DFT results

Compound & Symmetry & Functional & Computed hydrostatic band-gap deformation potential (∂E$_{g}$/∂ ln V) [eV] & dE_g/dP [meV per GPa] \\
\hline
Cs8Ta6O19 & I4/m & r2SCAN & -6.52 & 258.6 \\